{"formula": "AgAl3P2Se2", "sg": "P-4m2", "xc": "r²SCAN", "unit cell volume [Å³]": 179.9, "number of atoms in the cell": 8}
{"formula": "gamma-Li3PO4", "xc": "r²SCAN", "unit cell volume [Å³]": 312.1, "number of atoms in the cell": 32, "volume per atom [Å³]": 9.754}
{"formula": "NbCrC", "sg": "P4/nmm", "xc": "r²SCAN", "conventional cell volume (Z = 2) [Å³]": 72.48}
{"formula": "Ir2S3", "sg": "Pbcn", "xc": "r²SCAN+D3", "volume of the conventional unit cell [Å³]": 312.2, "number of atoms in the cell": 20, "volume per atom [Å³]": 15.61}
{"formula": "HgMg2Te3", "sg": "Imm2", "xc": "AM05", "cell volume (Z = 2) [Å³]": 419.3, "volume per atom [Å³]": 34.94}
{"formula": "Pb2CGe", "sg": "R3m", "xc": "r²SCAN", "cell volume (hexagonal axes) [Å³]": 302.4, "number of formula units Z": 3}
{"formula": "CsCuF3", "sg": "P4/mbm", "xc": "r²SCAN", "volume of the conventional unit cell (Z = 2) [Å³]": 162.6}
{"formula": "BiInO3", "sg": "Pna21", "xc": "r²SCAN+rVV10", "volume of the conventional unit cell [Å³]": 279.0, "number of atoms in the cell": 20}
{"formula": "BaCaZn", "sg": "P4/nmm", "xc": "PBEsol", "unit cell volume [Å³]": 203.7, "number of formula units Z": 2}
{"formula": "Ba3Au2Zn2As4", "sg": "P-3m1", "xc": "r²SCAN+D4", "unit cell volume (11 atoms) [Å³]": 286.0}
{"formula": "wurtzite GaP", "xc": "PBE", "unit cell volume (Z = 2) [Å³]": 83.45, "volume per atom [Å³]": 20.86}
{"formula": "Ir4Ga3Al", "sg": "Im-3m", "xc": "r²SCAN", "unit cell volume [Å³]": 219.8, "number of atoms in the cell": 16}